WRh (Pmma) was studied in DFT (r2SCAN), where its formation energy from the elements equals -0.14 eV/atom. Within hybrid DFT (HSE06), a neutral nitrogen antisite on the phosphorus site (site 2 of 4) in Ga6AlN3P4 (R3m, rhombohedral) (56 atoms per supercell) is found to have a calculated energy of the lowest unoccupied state relative to the highest occupied state of 0.000 eV.